Computed values

MACE-MPA-0 (machine-learned potential) gives ordered Ta0.375Nb0.625N in P-6m2, No. 187 (P-6m2 ordering, 6% unlike pairs) a total energy with respect to the P3m1-ordered phase of 0.052 meV/atom.